Computed values

Q: What does r²SCAN + spin-orbit coupling give for mobile electrons in Cd3BeTe4 (I-42m)?
A: The thermopower S with 1e+18 carriers/cm³ at 900 K is -387 μV K⁻¹, the thermopower S with 1e+19 carriers/cm³ at 900 K is -204 μV K⁻¹ and the thermopower S with 1e+20 carriers/cm³ at 900 K is -108 μV K⁻¹.

Q: What does r²SCAN + spin-orbit coupling give for holes in BaSi(AsO4)2 (C2/m)?
A: The thermopower S with 1e+18 carriers/cm³ at 900 K is 794 μV K⁻¹, the thermopower S with 1e+19 carriers/cm³ at 900 K is 596 μV K⁻¹, the thermopower S with 1e+20 carriers/cm³ at 900 K is 397 μV K⁻¹ and the thermopower S with 1e+21 carriers/cm³ at 900 K is 198 μV K⁻¹.

Task: estimate the HSE06 + spin-orbit coupling result for electrons in Cd(BH4)2 (P42nm).
Answer: thermopower S with 1e+18 carriers/cm³ at 900 K -550 μV K⁻¹, thermopower S with 1e+19 carriers/cm³ at 900 K -354 μV K⁻¹ and thermopower S with 1e+20 carriers/cm³ at 900 K -180 μV K⁻¹

Q: What does HSE06 + spin-orbit coupling give for mobile holes (h⁺) in LaYCu2O2Te2 (P4mm)?
A: The thermopower S with 1e+18 carriers/cm³ at 900 K is 630 μV K⁻¹, the thermopower S with 1e+19 carriers/cm³ at 900 K is 434 μV K⁻¹, the thermopower S with 1e+20 carriers/cm³ at 900 K is 251 μV K⁻¹ and the thermopower S with 1e+21 carriers/cm³ at 900 K is 112 μV K⁻¹.

Q: What does r²SCAN + spin-orbit coupling give for electrons in ferruccite (NaBF4) (Cmcm)?
A: The thermopower S with 1e+18 carriers/cm³ at 900 K is -577 μV K⁻¹, the thermopower S with 1e+19 carriers/cm³ at 900 K is -380 μV K⁻¹ and the thermopower S with 1e+20 carriers/cm³ at 900 K is -191 μV K⁻¹.

Task: estimate the r²SCAN + spin-orbit coupling result for mobile holes (h⁺) in ordered In0.25Ga0.75Sb (P-43m) (remark: The undoped crystal's own electrons and holes change the coefficient by 10 μV/K or more up to 10¹⁹ per cm³ at 300 K, up to 10¹⁹ at 600 K and up to 10¹⁹ at 900 K, and the second set's often at heavier doping and lower temperature too. Those values, of which some even have their sign reversed, hang on the gap, and on giving electrons and holes the same relaxation time. r2SCAN can close a real gap).
Answer: thermopower S with 1e+18 carriers/cm³ at 900 K -91 μV K⁻¹, thermopower S with 1e+19 carriers/cm³ at 900 K 55 μV K⁻¹ and thermopower S with 1e+20 carriers/cm³ at 900 K 172 μV K⁻¹

Q: What does r²SCAN + spin-orbit coupling give for mobile electrons in YCu2InO4 (P-3m1) (remark: The undoped crystal's own electrons and holes change the coefficient by 10 μV/K or more up to 10¹⁸ per cm³ at 900 K, and the second set's often at heavier doping and lower temperature too. Those values hang on the gap, and on giving electrons and holes the same relaxation time. r2SCAN usually makes a gap too narrow. HSE06 gives these bands a gap of 1.89 eV)?
A: The thermopower S with 1e+18 carriers/cm³ at 900 K is -380 μV K⁻¹, the thermopower S with 1e+19 carriers/cm³ at 900 K is -361 μV K⁻¹ and the thermopower S with 1e+20 carriers/cm³ at 900 K is -177 μV K⁻¹.

Q: What does HSE06 + spin-orbit coupling give for mobile electrons in BaS4O13 (C2/c)?
A: The thermopower S with 1e+18 carriers/cm³ at 900 K is -605 μV K⁻¹, the thermopower S with 1e+19 carriers/cm³ at 900 K is -408 μV K⁻¹, the thermopower S with 1e+20 carriers/cm³ at 900 K is -216 μV K⁻¹ and the thermopower S with 1e+21 carriers/cm³ at 900 K is -58 μV K⁻¹.